ZrS3 in Cmcm, at 3 GPa | DD-r2SCANH | calculated direct band gap 1.834 eV; vs lab value: ZrS3 (ZrSe3 type, P21/m) at ambient pressure: smallest direct gap 2.57 eV (single crystal, E perpendicular to b, optical absorption)
C25H20BrNO3 in P1, #1 | HLE16 | calculated direct band gap 3.062 eV
NaBi3O4Br2 in Amm2, (110) surface, 7.8 Å film | HISS | calculated direct band gap 3.810 eV
NaGaAs in C2/m | LDA (remark: doubtful: the gap is so narrow that the bands may be crossed or inverted) | calculated direct band gap 0.360 eV
ordered Ga0.75Al0.25P0.75Sb0.25 in R3m, #160, (11-20) slab, slab thickness = 7.9 Å | HSE06 | calculated direct band gap 1.917 eV
Rb4AuCl3 in Pm-3m, on the lattice of K4AuCl3 | PBEsol0 | calculated direct band gap 4.879 eV
ordered Ge0.125Si0.875 in Cm, #8, (001) biaxial strain, ε = -0.8% | PBEsol | calculated direct band gap 0.803 eV
Ag6SrF8 in R-3, #148 | HSE06 | calculated direct band gap 2.548 eV
CaBa2S3 in Immm, #71, (010) slab, slab thickness = 12.3 Å | sX-LDA | calculated direct band gap 2.643 eV
double perovskite MoZnBa2O6 | HSE06 | calculated direct band gap 3.714 eV
AuAgBa2O4 in C2/m, #12 | HSE06 | calculated direct band gap 2.298 eV
C16H8Te3 in P2_12_12_1, #19 | HSE06+D3(BJ) | calculated direct band gap 2.785 eV
ordered In0.25Al0.75As in P-43m, #215, +1.6% axial strain in the [001] direction | HSE06 | calculated direct band gap 2.144 eV
Sn3PbO8 in Pm, -1% biaxial strain in the (001) plane | HSE06 | calculated direct band gap 2.073 eV | median optical excitation energy 9.272 eV
ordered Cd0.8Hg0.2S0.8Te0.2 in Imm2, #44, (001) biaxial strain, ε = +1% | PBEsol | calculated direct band gap 0.257 eV
ordered LaMo0.5W0.5N3 in R3, #146 | DD-r2SCANH | calculated direct band gap 2.114 eV | median optical excitation energy 4.487 eV